With LDA, we obtain for GaSbTe3 (R3m) a volume of the conventional unit cell (hexagonal axes, Z = 3) of 425.8 Å³.

With r²SCAN, we obtain for Ni2Ge (P-62m) a volume of the conventional unit cell of 105.0 Å³, a number of formula units Z of 3 and a volume per atom of 11.67 Å³.

With MS1, we obtain for MoCr4Al (F-43m) a volume of the conventional unit cell (Z = 4) of 300.3 Å³.

Calculations on Mg3NbPt4 (P4/mmm) with r²SCAN yield a volume of the conventional unit cell (8 atoms) of 125.2 Å³ and a volume per atom of 15.65 Å³.

Calculations on Pd5CuSn2 (Pbam) with r²SCAN yield a volume of the conventional unit cell (16 atoms) of 251.2 Å³ and a volume per atom of 15.70 Å³.

With r²SCAN+rVV10, we obtain for La10Sn3Bi3 (P-62m) a volume of the conventional unit cell of 547.4 Å³, a number of atoms in the cell of 16 and a volume per atom of 34.21 Å³.

Calculations on K2BiOF5 (I4mm) with LDA yield a volume of the conventional unit cell of 302.0 Å³ and a number of formula units Z of 2.

With GGA-PBEsol, we obtain for Hf2ZrZn3Al6 (C2/m) a volume of the conventional unit cell (Z = 2) of 390.1 Å³ and a volume per atom of 16.26 Å³.

With r²SCAN+U, we obtain for La2AlVO6 (C2/m) a volume of the conventional unit cell of 230.8 Å³ and a number of formula units Z of 2.

With r²SCAN, we obtain for YIrSi3 (I4mm) a volume of the conventional unit cell of 170.4 Å³, a number of formula units Z of 2 and a volume per atom of 17.04 Å³.

Calculations on rock-salt europium monoxide with HSEsol yield a volume of the conventional unit cell of 129.3 Å³ and a number of atoms in the cell of 8.

Calculations on Fe3MnNi2B6 (Amm2) with MACE-MPA-0 (machine-learned potential) yield a volume of the conventional unit cell of 187.7 Å³, a number of formula units Z of 2 and a volume per atom of 7.821 Å³.

Calculations on Mo2SeS3 (P3m1) with r²SCAN+D4 yield a volume of the conventional unit cell of 112.6 Å³, a number of formula units Z of 1 and a volume per atom of 18.77 Å³.

Calculations on TiRe4OsN2 (P-6m2) with GGA-PBEsol yield a volume of the conventional unit cell (8 atoms) of 95.68 Å³ and a volume per atom of 11.96 Å³.

Calculations on matlockite-type BaFCl (P4/nmm) with PET-OMAD-S (machine-learned potential) yield a volume of the conventional unit cell of 136.1 Å³ and a number of atoms in the cell of 6.

Calculations on Y3TiPd12 (Im-3m) with r²SCAN yield a volume of the conventional unit cell of 529.9 Å³ and a number of formula units Z of 2.

Calculations on FrCuAs (C2/m) with GGA-PBEsol yield a volume of the conventional unit cell of 371.2 Å³ and a number of atoms in the cell of 12.

Calculations on Pd2Bi (Cmc21) with HSE yield a volume of the conventional unit cell (24 atoms) of 450.6 Å³ and a volume per atom of 18.78 Å³.

Calculations on V3Mn9O16 (C2) with PBE+U yield a volume of the conventional unit cell of 668.6 Å³ and a number of atoms in the cell of 56.

With r²SCAN+rVV10, we obtain for YBi15O24 (Pm) a volume of the conventional unit cell (40 atoms) of 659.6 Å³.

With r²SCAN, we obtain for K3CrH7 (Fmm2) a volume of the conventional unit cell (Z = 4) of 603.2 Å³.

With r²SCAN, we obtain for MnNi4Ga3 (R-3m) a volume of the conventional unit cell (hexagonal axes, Z = 3) of 287.5 Å³.

Calculations on LiMgSc8Au2Zn4 (P2/m) with GGA-PBEsol yield a volume of the conventional unit cell (16 atoms) of 303.1 Å³ and a volume per atom of 18.94 Å³.

With GGA-PBE, we obtain for rubidium tetraselenotungstate (C2/m) a volume of the conventional unit cell (28 atoms) of 1119 Å³.

With MS2, we obtain for potassium peroxide (P42/mnm) a volume of the conventional unit cell of 167.5 Å³, a number of atoms in the cell of 8 and a volume per atom of 20.94 Å³.

Calculations on TiMo2NbC4 (Pmm2) with HISS yield a volume of the conventional unit cell of 81.26 Å³ and a number of formula units Z of 1.

With LDA, we obtain for SrMg2AuGa (I4mm) a volume of the conventional unit cell of 226.1 Å³, a number of formula units Z of 2 and a volume per atom of 22.61 Å³.

Calculations on CaW4Ru45Os6 (P-6m2) with r²SCAN yield a volume of the conventional unit cell (Z = 1) of 775.6 Å³.

With EAM (force field), we obtain for AgPt3Au2 (C2) a volume of the conventional unit cell of 187.4 Å³, a number of formula units Z of 2 and a volume per atom of 15.62 Å³.

Calculations on LaNi4(AsO3)(AsO5)(AsO4) (P1) with r²SCAN+U+rVV10 yield a volume of the conventional unit cell of 228.2 Å³ and a number of formula units Z of 1.

Calculations on In2Ga2STe2Se (Pm) with PET-MAD-S 1.6+D3(BJ) (machine-learned potential) yield a volume of the conventional unit cell of 232.9 Å³ and a number of atoms in the cell of 8.

With r²SCAN, we obtain for Pr2O2(CO3) (Cmcm) a volume of the conventional unit cell of 447.7 Å³ and a number of formula units Z of 4.